Computed values

compound & space group & system & method & remark & result & measured \\
\hline
Li2PbMoCl8 & P-1 & - & r2SCAN+U+rVV10 & - & minimum lithium–chlorine bond distance d_min 2.32 angstrom; minimum molybdenum–chlorine bond distance d_min 2.36 angstrom; minimum lead–chlorine bond distance d_min 2.83 angstrom & - \\
TaN & P-6m2 & Au migration by the vacancy mechanism, WC-type, on Ta's site, paired with a vacancy of Ta & r2SCAN meta-GGA & - & migration energy in the (0 0 1) plane 3.10 eV; energy of the highest-lying transition state in which the impurity atom moves 2.05 eV; E_m (3D, upper bound) 4.25 eV & - \\
Ca2CoNbO6 & P21/m & - & r2SCAN+U & - & average Bader charge of Ca 1.61 e; average Bader charge of Co 1.74 e; average Bader charge of Nb 2.83 e; average Bader charge of O -1.30 e & - \\
Ca2YNbO6 & P2_1/c & mobile electrons & r2SCAN + SOC & - & S at carrier concentration 1e+18 cm⁻³ and T = 300 K -539 μV K⁻¹; S at carrier concentration 1e+19 cm⁻³ and T = 300 K -345 μV K⁻¹; S at carrier concentration 1e+20 cm⁻³ and T = 300 K -190 μV K⁻¹; S at carrier concentration 1e+21 cm⁻³ and T = 300 K -108 μV K⁻¹ & - \\
Sc2CuGe & P2_1/m & - & r2SCAN meta-GGA & - & 4p-projected electron count per Ge site in the occupied bands 3.6; occupied Ge 4p band center relative to the Fermi level -2.75 eV & - \\
SiSeS & P21/c & - & HSE06 hybrid DFT & - & theoretical E_g 3.69 eV & - \\
iodine trifluoride & P-1 & - & vdW-DF-cx & - & hole effective mass m_h* harmonically averaged over directions 1.799 m_e & - \\
Cu2CdSiSeS3 & Cm & - & r2SCAN meta-GGA & - & highest infrared-active longitudinal optical mode frequency 519 cm-1 & - \\
zirconium disilicide & Cmcm & dilute Cr dopant & r2SCAN meta-GGA & it replaces Zr; with a chemical potential of -1.97 eV for the replaced atom & solution energy referenced to the solute's elemental chemical potential 0.95 eV & - \\
AgInS2 & P3m1 & - & HSE06 hybrid DFT & - & theoretical E_g 0.00 eV & AgInS2 (chalcopyrite, I-42d): band gap = 1.9 eV (direct, at unspecified low temperature, electroreflectance) \\
K2SrCdCl6 & Fm-3m & - & r2SCAN meta-GGA & without LO-TO splitting & highest Γ-point phonon frequency 297 cm-1 & - \\
Hf2NiGeSi & C2/m & - & r2SCAN meta-GGA & - & average Bader charge of Hf 1.48 e; average Bader charge of Ni -0.88 e; average Bader charge of Ge -1.44 e; average Bader charge of Si -0.64 e & - \\
CaV2O4 & C2221 & - & r2SCAN+U & - & electron effective mass along [001] 6.6 m_e & - \\
TaIr4Al3 & P4/mmm & - & r2SCAN meta-GGA & - & C11 483 GPa; C12 144 GPa; C13 178 GPa; C33 428 GPa; C44 158 GPa; C66 132 GPa & - \\
Cr4Mn3 & I4/mmm & - & r2SCAN meta-GGA & - & C11 213 GPa; C12 20.6 GPa; C13 55.2 GPa; C33 146 GPa; C44 94.9 GPa; C66 81.6 GPa & - \\
Te4As3PI4 & P3m1 & - & rVV10 & - & theoretical minimum direct energy gap 0.910 eV & - \\